1. W3Mo [P4/nmm]: LDA (remark: doubtful) electronic DOS in a window of about ±0.2 eV centered on the Fermi energy 0.476 states/eV per atom
2. tetragonal ZrHf3CN3 [I4mm]: PBEsol electronic DOS in a window of about ±0.2 eV centered on the Fermi energy 0.266 states/eV per atom, modulus of rigidity (Hill average) 181.2 GPa, E_VRH 444.6 GPa, elastic stiffness c11 603.5 GPa, elastic stiffness c12 110.9 GPa, elastic stiffness c13 107.5 GPa
3. D019 SnTi3 (10-10) surface, 15.2 Å film: BEEF-vdW electronic DOS in a window of about ±0.2 eV centered on the Fermi energy 1.355 states/eV per atom
4. tetragonal AgRuTi4 (110) surface [P4/mmm], 6.4 Å film: HSE06 electronic DOS in a window of about ±0.2 eV centered on the Fermi energy 0.659 states/eV per atom